Compound  Space group  Method  Remark  Result
ordered Hf0.5Zr0.5Mo0.5W0.5O4  P2, monoclinic  CHGNet 0.3.0 (machine-learned potential)  -  unit-cell volume (12 atoms) 170.4 Å³
WSeS (tungsten sulfoselenide)  P-6m2, hexagonal  HSE06+D3  -  unit-cell volume (Z = 2) 106.8 Å³; volume per atom 17.80 Å³
ordered Cs0.5Na0.5O  Pmmn, orthorhombic  r2SCAN  -  unit-cell volume (8 atoms) 144.3 Å³
FeF6  C2/c, monoclinic  r2SCAN+U+rVV10  -  unit-cell volume (Z = 4) 380.5 Å³; volume per atom 13.59 Å³
LiCuFe2Se4  I-4  r2SCAN+rVV10  -  unit-cell volume (Z = 2) 344.8 Å³; volume per atom 21.55 Å³
Mg3AlB8  P6/mmm  MS-B86bl  -  unit-cell volume (12 atoms) 112.9 Å³; volume per atom 9.407 Å³
Fe2Ir5Ni2  C2/m, monoclinic  PET-OMat-S (machine-learned potential)  not the ground state  unit-cell volume 239.0 Å³; number of formula units Z 2
B3N2P  P3m1  PBEsol  -  unit-cell volume 45.83 Å³; number of atoms in the cell 6
LiGeCl3  P63, hexagonal  r2SCAN  -  unit-cell volume (10 atoms) 246.6 Å³; volume per atom 24.66 Å³
MnCu5  Cmmm  r2SCAN  -  unit-cell volume 144.2 Å³; number of atoms in the cell 12; volume per atom 12.02 Å³
LiBS2  R3m  PET-OMAD-S (machine-learned potential)  -  unit-cell volume (hexagonal axes, Z = 3) 178.3 Å³
Mg2TiVIr2Zn2  P-4m2, tetragonal  r2SCAN  -  unit-cell volume 117.4 Å³; number of formula units Z 1